Simulation summary

compound  symmetry  case  functional  result
tetragonal HfFe₂Pd₉  P4/mmm, tetragonal  -  HSE06  density of states within about 0.4 eV of the Fermi level 0.318 states/eV per atom; spin polarisation near the Fermi level -15.76 %; largest spin moment on one atom 3.884 μB
tetragonal Fe₅Pt₄Ni₄  I4/m, tetragonal  at 8 GPa  BEEF-vdW  density of states within about 0.4 eV of the Fermi level 1.012 states/eV per atom; spin polarisation near the Fermi level -45.07 %; largest spin moment on one atom 2.746 μB
trigonal SrAuSi  P3̄m1, trigonal  -  PBEsol  density of states within about 0.4 eV of the Fermi level 0.630 states/eV per atom
tetragonal Sc₂ZrGaN  P4/mmm, tetragonal  neutral N self-interstitial, 40-atom cell  PBEsol  density of states within about 0.4 eV of the Fermi level 0.477 states/eV per atom
rock-salt ScN  Fm-3m  Re substituting for Sc, 6.25% Re  r2SCAN  density of states within about 0.4 eV of the Fermi level 0.088 states/eV per atom; spin polarisation near the Fermi level -77.18 %; net spin moment of the cell 2 μB; largest spin moment on one atom 1.170 μB
tetragonal Fe₆CoRh  P4̄m2, tetragonal  -  optPBE-vdW  density of states within about 0.4 eV of the Fermi level 0.902 states/eV per atom; spin polarisation near the Fermi level -13.32 %; largest spin moment on one atom 2.532 μB
trigonal Zr₃NbGa₂C₂  P3m1, trigonal  -  PBEsol  density of states within about 0.4 eV of the Fermi level 0.376 states/eV per atom
rhombohedral Ti₅Ga₂N₃  R3̄m, rhombohedral  -  PBEsol  density of states within about 0.4 eV of the Fermi level 0.459 states/eV per atom